formula, method, remark, specific heat capacity in the harmonic approximation at 500 K [J/(g K)], specific heat capacity in the harmonic approximation at 600 K [J/(g K)]
a-B13Co56Si16Zr15, DFT (r2SCAN), a learned potential made the glass, 0.449, 0.456